crystal & space group & method & remark & ΔE$_f$ [eV per atom] \\
\hline
ScAgS$_2$ & P3m1, #156 & r2SCAN meta-GGA & - & -1.42 \\
CrRuFe2 & P4/mmm & revTPSS & doubtful & 0.09 \\
Ni9Al17O34 & C2/m & r2SCAN+U & - & -2.65 \\
Pb$_4$B$_2$O$_{10}$S & P2$_1$/c, #14 & BEEF-vdW & - & -1.68 \\